1. rhombohedral Ag3SF [No. 146]: HSE06 + spin-orbit coupling σa/τ (undoped, 900 K) 0.0013 ×10¹⁸ per Ω m s, c-axis electrical conductivity per relaxation time σ/τ of the undoped material at 900 K 0.0014 ×10¹⁸ per Ω m s
2. monoclinic BaSrMgSi2O7 [No. 4], v_{O}, site 2a at 0.24 0.69 0.13: r²SCAN with HSE06 band edges (remark: further charges may be stable) zero-phonon energy for electron capture at a centre of charge +1 3.19 eV, E_rel (e⁻ capture at q = +1) 1.30 eV, average phonon energy for electron capture in charge state +1 69 meV, lower limit of the Huang-Rhys parameter for electron capture at q = +1 18.8, classical NMP barrier (e⁻ capture, initial charge state +1) 0.69 eV, vertical emission energy for radiative electron capture by the +1 state 1.89 eV
3. monoclinic Y4GaTe3 [No. 13]: r²SCAN+rVV10 Bader volume averaged over Y sites 17.2 Å3, Bader volume averaged over Ga sites 36.3 Å3, Bader volume averaged over Te sites 40.9 Å3
4. CdGeIrO6 [P-31c]: DFT (r2SCAN) conduction-band effective mass 1.80 m0
5. hexagonal Mg2PtZn [No. 194]: DFT (LDA) formation energy per atom -0.55 eV per atom
6. NiAl3Ge3 [P4/nmm]: DFT (r2SCAN) total magnetic moment per atom 0.00 μ_B/atom
7. rhombohedral PrN [No. 160], (01-12) face: r²SCAN+rVV10 (remark: may be polar) surface energy 1.04 J/m²
8. hexagonal SrPt3Al2 [No. 191]: DFT (r2SCAN) formation energy per atom -1.11 eV per atom
9. orthorhombic BaCuO2 [No. 63], at 300 K: DFT (r2SCAN) median free path of the heat carriers 39 nm, median speed of heat-carrying phonons 2.5 km/s, median lifetime of heat-carrying phonons 16 ps
10. tetragonal NiPdGe [No. 129], V at infinite dilution: DFT (r2SCAN) (remark: it replaces Pd) ΔH_soln (at solute saturation) 0.79 eV, misfit volume ΔV 1.2 Å³ per solute atom, magnetic moment of the solute atom 2.2 μB
11. InBa<sub>2</sub>O<sub>3</sub>F [P4/nmm], substitutional Sm impurity at the In site: r²SCAN with HSE06 band edges luminescence band width at 300 K for capture of an electron by the defect with charge +1 0.58 eV
12. tetragonal SrMg2InSn [No. 107]: DFT (r2SCAN) reflectance at 450 nm 45 %, reflectance at 550 nm 53 %, reflectance at 633 nm 58 %, reflectance at 650 nm 57 %
13. CdInSbTe [R3m], holes: r²SCAN + spin-orbit coupling (remark: The undoped crystal's own electrons and holes change the coefficient by 10 μV/K or more up to 10¹⁸ per cm³ at 600 K and up to 10¹⁹ at 900 K, and the second set's often at heavier doping and lower temperature too. Those values, of which some even have their sign reversed, hang on the gap, and on giving electrons and holes the same relaxation time. r2SCAN usually makes a gap too narrow. HSE06 gives these bands a gap of 0.55 eV) Seebeck coefficient S at T = 900 K and doping concentration 1e+18 cm⁻³ -64 μV/K, Seebeck coefficient S at T = 900 K and doping concentration 1e+19 cm⁻³ 317 μV/K, Seebeck coefficient S at T = 900 K and doping concentration 1e+20 cm⁻³ 197 μV/K, Seebeck coefficient S at T = 900 K and doping concentration 1e+21 cm⁻³ 77 μV/K
14. rock-salt EuSe [Fm-3m]: PBE0 C33 106 GPa, C44 23.1 GPa, C66 23.1 GPa [experimental value: C44 22.8 GPa (NaCl type, single crystal)]
15. monoclinic In2Zr6P3S6 [No. 12]: DFT (r2SCAN) average volume per atom 22.5 Å³ per atom
16. CdZnSe2 [R3m], Zn vacancy, in the growth that favours it most: r²SCAN+rVV10 with HSE06 band edges E_form at the VBM (q = +2) 1.91 eV, E_form at the VBM (q = -1) 2.24 eV, E_form at the VBM (q = -2) 2.99 eV